Calculated properties

We ran r²SCAN+U on Li₂V(PO₄)F₂ (space group No. 11) (remark: the magnetic order is undecided) and found that its magnetic moment per formula unit is 2.0 μB.
We ran r²SCAN+rVV10 on CsCu₃O₂ (space group No. 164) and found that its magnetic moment per formula unit is 0.00 μB.